## vanadium manganese selenide V3MnSe8 (space group #166)
OFR2 results
remark: not the ground state
magnetic moment per atom: 0.52 μB per atom

## MnNi5 intermetallic (space group #123)
MACE-MPA-0 (machine-learned potential) results
remark: not the ground state; without LO-TO splitting
ω_max(Γ): 259 1/cm

## L21 ErCu2In
GGA-PBEsol results
G: 47 GPa
elastic modulus (E): 121 GPa

## AlPSe4 (space group #23)
r2SCAN+rVV10 results
electron DOS effective mass: 0.75 m₀
effective density of states in the conduction band at 300 K: 1.6e+19 cm⁻³
gap to the next-higher conduction band: 1.64 eV
hole effective mass: 1.6 m₀
density of states effective mass of holes: 2.4 m₀
hole effective density of states (Nv) at 300 K: 9.1e+19 cm⁻³